HSE06 with spin–orbit coupling gives holes in Ga4HgAs4Se (space group R3m) a largest ratio of power factor to scattering time at room temperature with a thermopower of at least 100 μV/K in magnitude of 3.2 ×10¹⁰ W/(m K² s).
HSE06 predicts that CuInZrSeS2 (space group Cmcm) has a theoretical lowest direct bandgap of 1.15 eV and a theoretical band gap in the presence of spin-orbit coupling of 1.06 eV.
r²SCAN+D3(BJ) gives a sheet of InRhF6 (space group C2/m) (3 layers) an energy of cleavage of 0.3 J/m2.
optB88-vdW gives PbCdAg2Te4 (space group I-42m) a theoretical bandgap energy of 0.0 eV.
r²SCAN gives AuRhCa4 (space group P4/mmm) a L* of 83, a color coordinate a* of 3, a color parameter b* of 8 and a CIELAB chroma of 9.
r²SCAN+rVV10 with HSE06 band edges predicts that P42/nmc ZrO2(100) on P-3m1 CaZn2P2(0001) has a ΔEv (ZrO2 relative to CaZn2P2) of -3.45 eV and a ΔEc (ZrO2 relative to CaZn2P2) of 0.75 eV.
r²SCAN with HSE06 band edges gives La on Ba's site in BaBiBS4 (space group C2/m) (remark: further charges may be stable) a number of unpaired electrons per defect of charge +2 of 1 and a number of unpaired electrons per defect of charge +1 of 0.00.
r²SCAN gives ReWZnLaBa3O12 (space group R3m) a cell volume per atom of 14 Å^3/atom.
r²SCAN predicts that MgBi4O8 (space group P1) has an elastic constant C24 of -29.3 GPa, an elastic constant C25 of -7.0 GPa, an elastic constant C26 of 1.8 GPa, an elastic constant C34 of 1.2 GPa, an elastic constant C35 of -6.3 GPa and an elastic constant C36 of 6.0 GPa.
r²SCAN gives SnGaIn (space group Fmmm) a L* of 95, a color coordinate a* of 0.00, a color parameter b* of -1 and a CIELAB chroma of 1.
r²SCAN+rVV10 gives AlFe4Ge (space group C2/m) a Wulff shape elongation of 1.12, a flatness of the equilibrium crystal shape of 1.04, a ⟨γ⟩_Wulff of 2.008 J/m2, a formation energy at a particle size of 5 nm of 0.079 eV per atom and a sphericity of the Wulff shape of 0.94.
r²SCAN gives SrGe7P12 (space group R-3) (at 300 K) a median phonon MFP for thermal transport of 4.3 nm, a median phonon group velocity (heat-carrying modes) of 1.3 km s⁻¹ and a τ_median of heat-conducting phonons of 3.5 ps.
r²SCAN with spin–orbit coupling gives CB electrons in As2S5 (space group C2/c) a maximum power factor per unit relaxation time (PF/τ) at room temperature of 19 ×10¹⁰ W/(m K² s), a maximum power factor per unit relaxation time (PF/τ) at 600 K of 31 ×10¹⁰ W/(m K² s) and a maximum power factor per unit relaxation time (PF/τ) at 900 K of 40 ×10¹⁰ W/(m K² s).
r²SCAN predicts that a (10-10) slab of Co9V2Ti (space group P-3m1) has an E_surf of 2.7 J/m2.
r²SCAN gives SnGe2Si13 (space group P-42m) a cell volume per atom of 21 Å^3/atom.
OFR2 gives AlRh2W (space group P4/mmm) a N(E) within ~0.2 eV of EF of 0.299 states/eV per atom and a Fermi velocity averaged over the Fermi surface of 6.198 10⁵ m/s.